Calculated properties

GePd₃Sr in No. 74
functional: DFT-r2SCAN
volume: 20.8 Å3/atom

Bi₄Pt in No. 15
functional: r2SCAN+rVV10
optical dielectric constant (real part, 633 nm): -0.93
ε2 at 633 nm: 25

YMoB4 in Pbam, Mo vacancy, in the growth that favours it most
functional: r2SCAN with HSE06 band edges
remark: further charges may be stable
formation energy for EF in the middle of the band gap: 3.62 eV

AlAs₂Ga₃P₂ in No. 25, at 0.5 GPa
functional: DFT-PBEsol
volume: 21.3 Å3/atom